formula & symmetry & method & remark & energy of formation [eV per atom] \\
\hline
Ti$_3$ZnC$_2$ & P6$_3$/mmc & r²SCAN & - & -0.77 \\
CrMnBr₄ & Fdd2 & r²SCAN+U+rVV10 & - & -1.07 \\
Hf$_3$PdH$_2$ & Pmmm & r²SCAN & - & -0.51 \\
LiGe$_2$N$_3$ & Cmc2$_1$ & GGA-PBEsol & - & -0.43 \\
Rb$_2$ZnTe$_4$ & Cmcm & r²SCAN+rVV10 & - & -0.71 \\
Na$_3$CrF$_6$ & R$\bar{3}$ & r²SCAN+U & - & -3.07 \\
Mg$_3$BiAs & C2/m & LDA & doubtful: it includes the strain energy of another functional's geometry & -0.41 \\
CuZn$_2$AlS$_4$ & I$\bar{4}$ & r²SCAN & - & -0.97 \\